Calculated properties

DFT-PBEsol gives HgRb2O2 (space group I4/mmm) a directionally averaged hole effective mass (harmonic mean) of 2.117 m_0.